Simulation summary

[DFT (r2SCAN)] Ce8Re13B12 [R-3m]: maximum ρλ over the transport axes = 28.6 ×10⁻¹⁶ Ω m²
[DFT-PBEsol] Heusler Co2ZrSn: plasma frequency of the majority-spin carriers = 3.0 eV, Fermi-level DOS of majority-spin electrons = 0.21 per eV per atom, λ_ep for majority-spin carriers = 0.21, transport EPC parameter in the majority spin channel = 0.23
[DFT (r2SCAN)] rhombohedral Cu2 Pd1 Ti2 Zn2 [R-3m]: Drude plasma frequency = 3.15 eV, √⟨v_F²⟩ = 4.19 ×10⁵ m/s, ρ·λ = 21.8 ×10⁻¹⁶ Ω m², minimum unscreened plasma frequency = 3.14 eV, largest principal value of ω_p = 3.17 eV, product of resistivity and electron mean free path along the most favourable axis = 21.1 ×10⁻¹⁶ Ω m²
[DFT (r2SCAN)] La2PtCu3Sn4 [P-4m2]: number of electrons in occupied 3d states per Cu atom = 9.7, normalized first moment of the occupied Cu 3d projected density of states about E_F = -3.33 eV, number of electrons in occupied 5s states per Sn atom = 1.4, normalized first moment of the occupied Sn 5s projected density of states about E_F = -7.67 eV, number of electrons in occupied 5p states per Sn atom = 2.9, normalized first moment of the occupied Sn 5p projected density of states about E_F = -3.01 eV